Computed values

[PBEsol] BaCuSe3Sn (P2_1/m): cell volume = 314.1 Å³, number of formula units Z = 2
[r2SCAN+D3(BJ)] AgCuIn2Se4 (I-42m): cell volume (Z = 2) = 412.4 Å³, volume per atom = 25.77 Å³